crystal & space group & expt. & theory & remark & bulk modulus K [GPa] \\
\hline
ErSCl & Pmmn & - & r2SCAN+rVV10 & - & 32 \\
Hf$_2$TiN$_2$ & No. 166 & - & PET-MAD-S 1.6 (machine-learned potential) & - & 189 \\
KTlPb$_2$Br$_6$ & No. 146 & - & PET-OMAD-S (machine-learned potential) & - & 19 \\
KSc$_8$Hf$_4$C$_9$Cl$_6$ & No. 12 & - & r²SCAN & - & 66 \\
Sc$_5$MgRu$_4$ & No. 123 & - & r²SCAN & - & 100 \\
La3NiAg2 & P4/mmm & - & MACE-MPA-0 (machine-learned potential) & - & 49 \\
Ti$_2$Cr$_2$C$_3$ & No. 12 & - & PBEsol & - & 224 \\
SrGeSe$_2$ & No. 14 & - & r²SCAN & - & 18 \\
Ta$_3$VNi$_2$ & No. 42 & - & PET-OMat-S (machine-learned potential) & - & 201 \\
Co$_3$Pd$_5$ & No. 65 & - & r²SCAN & - & 177 \\
Ca$_2$CuGe$_3$ & No. 69 & - & r²SCAN & - & 64 \\
Fe$_4$Pt$_5$ & No. 139 & - & MACE-MPA-0 (machine-learned potential) & doubtful: the cell is unstable against strain in DFT & 209 \\
jacobsite (Mn ferrite) & - & bulk modulus = 185 GPa (spinel) & r2SCAN+U & - & 172 \\
CeTiN$_2$ & No. 62 & - & r²SCAN & - & 201 \\
NdPtAl$_3$ & No. 107 & - & PBEsol & - & 102 \\
thallous oxide & No. 164 & - & r²SCAN & - & 21 \\